Computed values

We ran PBEsol+DMFT on TaW2Ti in C2/m and found that its maximum PM-phase persistent d-shell moment is 0.223 μB, its maximum short-time (τ = 0) d-shell moment is 1.605 μB and its effective mass enhancement is 1.086. We ran PBEsol+DMFT on a neutral vacant iron site (Va_Fe) (site 3 of 3) in Al₂Fe₃V₃ in R3m (periodic cell with 32 atoms) and found that its maximum PM-phase persistent d-shell moment is 1.551 μB and its maximum short-time (τ = 0) d-shell moment is 2.333 μB. When CrPSiO in Pmc2₁ is calculated with PBEsol+DMFT (remark: not the ground state), the maximum PM-phase persistent d-shell moment is 4.659 μB and the maximum short-time (τ = 0) d-shell moment is 4.698 μB. When Ni₂CrIn₃O₆ in C2/m is calculated with PBEsol+DMFT, the maximum PM-phase persistent d-shell moment is 1.738 μB and the maximum short-time (τ = 0) d-shell moment is 2.008 μB. We ran PBEsol+DMFT on MnCoP6 in C2/m (remark: doubtful: differences from other cells or methods may come from unequal k-meshes, smearings or other settings) and found that its maximum PM-phase persistent d-shell moment is 1.965 μB and its maximum short-time (τ = 0) d-shell moment is 2.465 μB. We ran PBEsol+DMFT on In₃WMn₄ in P4/mmm (cell parameters taken from Ti₄WIn₃) and found that its maximum PM-phase persistent d-shell moment is 3.645 μB and its maximum short-time (τ = 0) d-shell moment is 3.761 μB. We ran PBEsol+DMFT on CuY₂O₄ in I4/mmm and found that its maximum PM-phase persistent d-shell moment is 0.226 μB, its maximum short-time (τ = 0) d-shell moment is 0.795 μB and its effective mass enhancement is 2.034. We ran PBEsol+DMFT on Pd2NiAu in P4/mmm and found that its maximum PM-phase persistent d-shell moment is 0.857 μB and its maximum short-time (τ = 0) d-shell moment is 1.066 μB.